Computed values

[r2SCAN with spin–orbit coupling] strontium gallium phosphide SrGa2P2 (No. 166), n-type carriers (remark: The undoped crystal's own electrons and holes change the coefficient by 10 μV/K or more up to 10¹⁹ per cm³ at 600 K and up to 10¹⁹ at 900 K, and the second set's often at heavier doping and lower temperature too. Those values hang on the gap, and on giving electrons and holes the same relaxation time. r2SCAN usually makes a gap too narrow. HSE06 gives these bands a gap of 0.56 eV): Seebeck coefficient at 600 K (doping 1e+18 per cm³) = -81 μV/K, Seebeck coefficient at 600 K (doping 1e+19 per cm³) = -378 μV/K, Seebeck coefficient at 600 K (doping 1e+20 per cm³) = -229 μV/K, Seebeck coefficient at 600 K (doping 1e+21 per cm³) = -79 μV/K